Formula  Space group  Method  Result
SrNiRhGe2  I-4m2  DFT-r2SCAN  quadrupole coupling size (Ni) 7.99 MHz; highest NQR line (Ni) 4.00 MHz; field gradient Vzz (Rh) -3.03 ×10²¹ V/m²; field gradient's asymmetry (Rh) 0.00; field gradient Vzz (Ge) 7.44 ×10²¹ V/m²; field gradient's asymmetry (Ge) 0.54
MgNi6Sn6  P6/mmm  DFT-r2SCAN  quadrupole coupling size (Ni) 11.1 MHz; highest NQR line (Ni) 5.83 MHz